When L21 AlTaNi2 is calculated with DFT (PBE), the net magnetic moment μ is 0.00 μB per atom.